Calculated properties

[r2SCAN+U] CaFePuO6 (P-31c): electron mass (in the ab plane) = 8.6 m_e, electron mass (along c) = 39 m_e
[r2SCAN meta-GGA] La5Sn4 (C2/m): calculated band gap = 0.0 eV
[r2SCAN+U] K2CoCl2F2 (C2/m): site moments (Co) = 2.54 μB, site moments (Cl) = 0.05 μB, site moments (F) = 0.04 μB
[r2SCAN meta-GGA] BaGaB4O8(OH)·H2O (P-1): electron density of states mass = 0.55 m_e, effective density of conduction states at 300 K = 1e+19 per cm³, distance to the next conduction band = 1.48 eV, hole mass = 8.3 m_e, hole density of states mass = 8.9 m_e, effective density of valence states at 300 K = 6.7e+20 per cm³
[DFT-LDA] Ti2Co3Al (P4/mmm): density of states within about 0.2 eV of the Fermi level = 1.174 states/eV per atom, largest spin moment on one atom = 0.000 μB
[HSE06 hybrid DFT] NdNbO4 (C2/c), electrons: Seebeck coefficient at 300 K (doping 1e+18 per cm³) = -559 μV/K, Seebeck coefficient at 300 K (doping 1e+19 per cm³) = -364 μV/K, Seebeck coefficient at 300 K (doping 1e+20 per cm³) = -197 μV/K, Seebeck coefficient at 300 K (doping 1e+21 per cm³) = -92 μV/K
[r2SCAN meta-GGA] MnFeSi (P-62m): interband ε2 (0.5 eV) = 31, interband ε2 (0.75 eV) = 25, interband ε2 (1 eV) = 20, interband ε2 (1.25 eV) = 24, interband ε2 (1.5 eV) = 31, interband ε2 (2 eV) = 26
[SCAN] Pt2AgIn (P4/mmm) (remark: doubtful: it includes the strain energy of another functional's geometry): formation energy = -0.3 eV per atom
[vdW-DF3-opt1] LaNiGe (P4/nmm): density of states within about 0.2 eV of the Fermi level = 0.851 states/eV per atom
[DFT-LDA] GaAl5P4As2 (Cm), +1% biaxial strain in the (001) plane: mean electron effective mass = 0.24 electron masses
[HSE06 hybrid DFT] BaTi2(P2O7)2 (C2/c): sizes of the largest moments within atomic spheres (Ti) = 0.72 μB
[HSE06 hybrid DFT] NbCo2Cu (Fm-3m): calculated band gap = 0.0 eV
[r2SCAN+U+rVV10] VI3 (C2/c): energy above hull = 30 meV/atom, density = 4.99 g/cm³, formation energy with spin-orbit coupling = -0.540 eV/atom [experimental value: VI3 (phase not stated): formation enthalpy -64.7 kcal/mol, or -0.701 eV/atom (298 K); VI3 (rhombohedral, R-3): density 5.21 g/cm³]
[HSE06 hybrid DFT] SiO2/Si(001) graded interface with B substituted for Si, 1.69×10¹⁴ per cm² (remark: a nearly equal site gives another shift; an idealized interface; this method failed its lab check): segregation energy (from the interior of Si) = -0.05 eV
[r2SCAN shifted to the HSE06 gap] CsGd(NH2)4 (Cc): refractive index at long wavelengths = 1.67, electronic permittivity = 2.80, refractive index at 589 nm = 1.70, birefringence at long wavelengths = 0.032, birefringence at 589 nm = 0.040, Abbe number = 31
[r2SCAN meta-GGA] Ti2RhIrAs2 (Pm), Ir-193 Mossbauer data: mean isomer shift against Ir metal = 0.60 mm/s
[r2SCAN+rVV10] SnInHfOx glass (Sn:In:Hf = 38:36:26) (remark: a learned potential made the glass): density = 7.418 g/cm³, Young's modulus = 117.637 GPa, mean coordination of the cations = 5.889, mean bond length = 2.110 Å, formation energy = -2.292 eV/atom
[HSE06 hybrid DFT] FeGa2Se2S2 (C2): calculated least direct gap = 2.93 eV
[r2SCAN+rVV10] Tl2SnS3 (C2/m): elastic constant (C11) = 38.5 GPa, elastic constant (C12) = 24.4 GPa, elastic constant (C13) = 16.9 GPa, elastic constant (C22) = 71.5 GPa, elastic constant (C23) = 14.7 GPa, elastic constant (C33) = 52.9 GPa
[r2SCAN meta-GGA] SrRu3O9 (P21/m), 99Ru Mössbauer spectrum: mean isomer shift against Ru metal = 0.11 mm/s
[r2SCAN+rVV10] Pb2SICl (P3m1): volume = 32 Å³ per atom
[HSE06 hybrid DFT] GaRhF6 (R-3), on the lattice of InRhF6: calculated smallest direct gap = 3.377 eV
[DFT-LDA] V2FeCo (P4/mmm): density of states within about 0.2 eV of the Fermi level = 1.501 states/eV per atom, mean Fermi velocity = 1.985 10⁵ m/s, spin polarisation near the Fermi level = 41.31 %, largest spin moment on one atom = 1.068 μB
[r2SCAN meta-GGA] CsEu(SeO4)2 (R-3): field gradient Vzz (Cs) = 7.62 ×10²¹ V/m², field gradient's asymmetry (Cs) = 0.00, quadrupole coupling size (Cs) = 0.632 MHz, highest NQR line (Cs) = 0.135 MHz, field gradient Vzz (Se) = -5.70 ×10²¹ V/m², field gradient's asymmetry (Se) = 0.00